DFT results

Cd3Hg2Se5 (R3m) / r²SCAN+rVV10 / unit-cell volume (hexagonal axes) 859.3 Å³ / number of formula units Z 3 / volume per atom 28.64 Å³